DFT results

formula; symmetry; functional; remark; result
ε-VO(PO4); Cc; r²SCAN; -; "single-crystal elastic constant C11 229 GPa; single-crystal elastic constant C12 60.4 GPa; single-crystal elastic constant C13 58.7 GPa; single-crystal elastic constant C22 80.5 GPa; single-crystal elastic constant C23 10.3 GPa; single-crystal elastic constant C33 94.4 GPa"
Sr3Cu2P4; C2/m; r²SCAN; -; "single-crystal elastic constant C11 108 GPa; single-crystal elastic constant C12 29.5 GPa; single-crystal elastic constant C13 33.6 GPa; single-crystal elastic constant C22 168 GPa; single-crystal elastic constant C23 34.6 GPa; single-crystal elastic constant C33 95.0 GPa"
YSb3S6; P21/m; r²SCAN+rVV10; -; single-crystal elastic constant C46 8.7 GPa
Fe7(AsO4)6; P-1; r²SCAN+U; -; "single-crystal elastic constant C24 7.2 GPa; single-crystal elastic constant C25 -7.1 GPa; single-crystal elastic constant C26 -1.1 GPa; single-crystal elastic constant C34 2.9 GPa; single-crystal elastic constant C35 -5.8 GPa; single-crystal elastic constant C36 -2.6 GPa"
Y2RuRhAl; Imm2; r²SCAN; -; "single-crystal elastic constant C11 175 GPa; single-crystal elastic constant C12 91.3 GPa; single-crystal elastic constant C13 100 GPa; single-crystal elastic constant C22 172 GPa; single-crystal elastic constant C23 55.3 GPa; single-crystal elastic constant C33 196 GPa"
Ba3SrZn8; P3m1; r²SCAN; -; "single-crystal elastic constant C11 50.9 GPa; single-crystal elastic constant C12 18.3 GPa; single-crystal elastic constant C13 20.5 GPa; single-crystal elastic constant C33 95.9 GPa; single-crystal elastic constant C44 16.8 GPa; single-crystal elastic constant C14 0.4 GPa"
monoclinic RbH2PO4; P21/c; r²SCAN; -; "single-crystal elastic constant C44 8.5 GPa; single-crystal elastic constant C55 11.8 GPa; single-crystal elastic constant C66 14.6 GPa; single-crystal elastic constant C15 5.8 GPa; single-crystal elastic constant C25 -4.8 GPa; single-crystal elastic constant C35 -6.1 GPa"
Zr5Ge2Si2; Cmce; r²SCAN; elastically unstable; "single-crystal elastic constant C44 62.1 GPa; single-crystal elastic constant C55 67.9 GPa; single-crystal elastic constant C66 -46.9 GPa"
LaIrPdAs2; P4/nmm; r²SCAN; -; "single-crystal elastic constant C11 208 GPa; single-crystal elastic constant C12 94.0 GPa; single-crystal elastic constant C13 109 GPa; single-crystal elastic constant C33 208 GPa; single-crystal elastic constant C44 56.4 GPa; single-crystal elastic constant C66 44.8 GPa"
Y6PtTe3Se2; C2/m; r²SCAN+rVV10; -; "single-crystal elastic constant C11 144 GPa; single-crystal elastic constant C12 24.1 GPa; single-crystal elastic constant C13 32.0 GPa; single-crystal elastic constant C22 119 GPa; single-crystal elastic constant C23 64.9 GPa; single-crystal elastic constant C33 106 GPa"
Ti6CSe2; C2/m; r²SCAN; -; single-crystal elastic constant C46 13.6 GPa
C8H16Au2N8Pt; P-1; r²SCAN+rVV10; -; "single-crystal elastic constant C24 -3.3 GPa; single-crystal elastic constant C25 0.2 GPa; single-crystal elastic constant C26 -7.7 GPa; single-crystal elastic constant C34 1.4 GPa; single-crystal elastic constant C35 2.2 GPa; single-crystal elastic constant C36 2.0 GPa"
8-MnP4; C2/c; r²SCAN; -; "single-crystal elastic constant C11 309 GPa; single-crystal elastic constant C12 87.2 GPa; single-crystal elastic constant C13 43.5 GPa; single-crystal elastic constant C22 341 GPa; single-crystal elastic constant C23 33.9 GPa; single-crystal elastic constant C33 316 GPa"
Sr2Ni3Zn2; C2/m; r²SCAN; -; single-crystal elastic constant C46 7.3 GPa
Mg5Ti13O30; Cm; r²SCAN+U; -; "single-crystal elastic constant C11 286 GPa; single-crystal elastic constant C12 94.6 GPa; single-crystal elastic constant C13 163 GPa; single-crystal elastic constant C22 274 GPa; single-crystal elastic constant C23 110 GPa; single-crystal elastic constant C33 305 GPa"
BiMg2O2(PO4); Pnma; r²SCAN; -; "single-crystal elastic constant C44 54.8 GPa; single-crystal elastic constant C55 40.3 GPa; single-crystal elastic constant C66 33.4 GPa"
La4RhIrAu2; P2/m; r²SCAN; -; "single-crystal elastic constant C11 96.4 GPa; single-crystal elastic constant C12 47.3 GPa; single-crystal elastic constant C13 51.0 GPa; single-crystal elastic constant C22 97.7 GPa; single-crystal elastic constant C23 51.5 GPa; single-crystal elastic constant C33 83.6 GPa"
Y10Si17; Imm2; r²SCAN; -; "single-crystal elastic constant C11 163 GPa; single-crystal elastic constant C12 65.9 GPa; single-crystal elastic constant C13 64.9 GPa; single-crystal elastic constant C22 164 GPa; single-crystal elastic constant C23 26.2 GPa; single-crystal elastic constant C33 168 GPa"
Pb2RhF7; P21/c; r²SCAN; -; "single-crystal elastic constant C44 25.1 GPa; single-crystal elastic constant C55 32.6 GPa; single-crystal elastic constant C66 19.3 GPa; single-crystal elastic constant C15 4.1 GPa; single-crystal elastic constant C25 -0.8 GPa; single-crystal elastic constant C35 -3.5 GPa"
Pd2InF8; C2/m; r²SCAN+rVV10; -; "single-crystal elastic constant C44 10.1 GPa; single-crystal elastic constant C55 15.4 GPa; single-crystal elastic constant C66 19.8 GPa; single-crystal elastic constant C15 -21.6 GPa; single-crystal elastic constant C25 2.0 GPa; single-crystal elastic constant C35 -11.0 GPa"
YPd2Si; Pnma; r²SCAN; -; "single-crystal elastic constant C11 189 GPa; single-crystal elastic constant C12 111 GPa; single-crystal elastic constant C13 101 GPa; single-crystal elastic constant C22 238 GPa; single-crystal elastic constant C23 93.0 GPa; single-crystal elastic constant C33 193 GPa"
La6N3SeS2; C2/m; r²SCAN; -; "single-crystal elastic constant C44 65.7 GPa; single-crystal elastic constant C55 45.4 GPa; single-crystal elastic constant C66 43.5 GPa; single-crystal elastic constant C15 9.6 GPa; single-crystal elastic constant C25 -4.3 GPa; single-crystal elastic constant C35 -10.5 GPa"
AgAu4; I4/m; r²SCAN; -; single-crystal elastic constant C16 -9.7 GPa
Ba3Sn2VO9; C2/m; r²SCAN+U; -; "single-crystal elastic constant C44 99.1 GPa; single-crystal elastic constant C55 102 GPa; single-crystal elastic constant C66 103 GPa; single-crystal elastic constant C15 -0.1 GPa; single-crystal elastic constant C25 9.6 GPa; single-crystal elastic constant C35 3.7 GPa"